DFT results

La3PtCd5 (P-62m) was studied in PBEsol, where its total magnetic moment equals 0.00 μB/formula unit.
Hf4V2O (Fd-3m) was studied in r2SCAN, where its total magnetic moment equals 0.00 μB/formula unit.
Within PBEsol, FeAl (Pm-3m) (remark: other calculations of this phase find no net moment) is found to have a total magnetic moment of 0.71 μB/formula unit.
RbH2S3 (P1) was studied in r2SCAN+rVV10, where its total magnetic moment equals 0.00 μB/formula unit.
Within r2SCAN+rVV10, CuAu-ordered InAlAs2 (P-4m2) is found to have a total magnetic moment of 0.00 μB/formula unit.
Within r2SCAN, In4WO5 (I4) is found to have a total magnetic moment of 0.00 μB/formula unit.
Within r2SCAN, AgZnF4 (P21/c) is found to have a total magnetic moment of 0.00 μB/formula unit.
Zr5MnSb3 (P-62m) was studied in r2SCAN, where its total magnetic moment equals 0.00 μB/formula unit.
VBPO (P4/nmm) was studied in r2SCAN (remark: another spin order may be lower), where its total magnetic moment equals 2.55 μB/formula unit.
Fe4CoAl (P4/mmm) was studied in r2SCAN, where its total magnetic moment equals 12.05 μB/formula unit.
Within r2SCAN+U, Sr2VO(PO4)2 (Cc) (remark: the magnetic order is undecided) is found to have a total magnetic moment of 1.00 μB/formula unit.
MnCu4C2S2 (P1) was studied in r2SCAN+rVV10, where its total magnetic moment equals 0.03 μB/formula unit.
RuNiPt2 (Fm-3m) was studied in LDA (remark: another spin order may be lower), where its total magnetic moment equals 1.56 μB/formula unit.
Within r2SCAN, MnCo2Au (Pmm2) (remark: another spin order may be lower) is found to have a total magnetic moment of 7.44 μB/formula unit.
Within HSE06+D3, Bi2Te2S (R-3m) is found to have a total magnetic moment of 0.00 μB/formula unit.
LiY4AlSi2 (C2/m) was studied in r2SCAN, where its total magnetic moment equals 0.00 μB/formula unit.